formula & space group & functional & result \\
\hline
LaBiS & I4/mmm & r²SCAN+rVV10 & Im ε_inter at ħω = 3 eV 9.4; Im ε_inter at ħω = 5 eV 7.6 \\
MgZn5 & Cmmm & r²SCAN & Im ε_inter at ħω = 0.5 eV 198; Im ε_inter at ħω = 0.75 eV 120; Im ε_inter at ħω = 1 eV 63; Im ε_inter at ħω = 1.25 eV 28; Im ε_inter at ħω = 1.5 eV 16; Im ε_inter at ħω = 2 eV 9.8 \\